Experiment gives LiCu2BP2O10H2 (monoclinic) a density of 3.528 g/cm³ (single crystal, X-ray density).
Task: estimate the r2SCAN+U result for LiCu2BP2O10H2 [#15].
Answer: E above hull 8 meV/atom and mass density 3.53 g/cm^3

Q: What does r²SCAN give for LaAs2P [#6] (remark: metallic, and in good metals electrons carry most of the heat)?
A: The ratio of bulk to shear moduli (K/G) is 1.59, the longitudinal sound velocity is 4.66 km s⁻¹, the S-wave velocity VS is 2.73 km s⁻¹, the average speed of sound is 3.02 km s⁻¹, the Debye temperature is 313 K and the minimum lattice thermal conductivity κ_min is 0.68 W/m·K.

Task: estimate the PET-OMat-S (machine-learned potential) result for AlB5Sb5As [#6].
Answer: bulk modulus B 88 GPa

Task: estimate the HSE06 result for intermetallic Pt2CuAl [#123].
Answer: cell volume per atom 13.8 A^3/atom

Task: estimate the PBEsol result for Ba2CrTaSO5 [I4mm] (remark: not the ground state).
Answer: cell volume per atom 14.4 A^3/atom

Task: estimate the r²SCAN result for Mg3SeS2 [Cc] (at 600 K).
Answer: frequency below which phonons contribute 50% of κL 54 cm⁻¹ and frequency below which phonons contribute 90% of κL 146 cm⁻¹

Q: What does PBEsol give for YAsO2F2 [#115]?
A: The lowest q = 0 optical phonon frequency ν_opt (minus sign if imaginary) is -271.9 cm⁻¹, the onset of the high-absorption region (α ≥ 10/μm) is 2.887 eV, the optical reflectance for 589 nm light is 20.69 %, the refractive index at 589 nm is 2.669, the k (589 nm) is 0.000 and the refractive index at 193 nm is 2.420.

Q: What does r2SCAN+U give for TiBO3 [#15]?
A: The number of electrons in occupied 3d states per Ti atom is 2.0, the barycentre of the filled part of the Ti 3d band referenced to the valence band edge Ev is -3.17 eV, the number of electrons in occupied 2p states per B atom is 1.0, the barycentre of the filled part of the B 2p band referenced to the valence band edge Ev is -7.10 eV, the number of electrons in occupied 2p states per O atom is 5.0 and the barycentre of the filled part of the O 2p band referenced to the valence band edge Ev is -5.38 eV.

Q: What does r²SCAN give for intermetallic NaHg6Tl [#123]?
A: The shortest Na–Hg bond length is 3.23 Å, the shortest Hg–Hg bond length is 3.26 Å and the shortest Hg–Tl bond length is 3.37 Å.

Q: What does r2SCAN shifted to the HSE06 gap give for Na8SnSi6O18 [R-3m]?
A: The direct absorption onset at α = 1 μm⁻¹ is 6.27 eV, the calculated absorption threshold measured from the band-gap energy is 0.32 eV, the direct absorption onset at α = 10 μm⁻¹ is 7.54 eV, the linear absorption coefficient (direct transitions, 589 nm) is 0.00 per μm and the theoretical maximum power conversion efficiency of a 0.5 μm thick solar cell from direct absorption is 0.0 %.

Q: What does r2SCAN+U give for GaV2O4 (gallium vanadium oxide) [#141]?
A: The maximum local moment m_max is 1.83 Bohr magnetons, the net magnetization is 0.00 T and the abs(P(EF)) is 0.00 %.

Q: What does r2SCAN+rVV10 give for the As (01-12)/monolayer BiOI contact?
A: The unrelaxed work of adhesion is 0.271 J/m^2, the sheet-to-surface distance is 3.51 Å, the contact work function is 4.48 eV and the change in vacuum level upon adsorption of the 2D material is 0.0648 eV.

Q: What does r²SCAN give for BaCa2V2O8 (barium calcium vanadium oxide) [#148] (temperature: 300 K)?
A: The a-axis κph within one 100 nm crystallite is 1.7 W/m·K, the grain-interior phonon thermal conductivity parallel to b at 100 nm grain size is 1.7 W/m·K and the κL along c in a single 100 nm grain is 2.1 W/m·K.

Q: What does r2SCAN+U give for PbNiO3 [R3c]?
A: The electron DOS mass mde is 0.27 m_0, the effective conduction band density of states (300 K) is 3.4e+18 cm⁻³, the ΔE to next CB (same spin) is 2.59 eV, the mh* is 4.2 m_0, the hole DOS mass mdh is 9.8 m_0 and the effective density of states for holes at T = 300 K is 7.7e+20 cm⁻³.

Task: estimate the r2SCAN+rVV10 result for C18H24Au2Cl2N8P2 [P-1].
Answer: calculated Eg 3.74 eV

Q: What does r²SCAN give for Na3MnRh2Se6 (sodium manganese rhodium selenide) [#12]?
A: The cell volume per atom is 20.7 A^3/atom.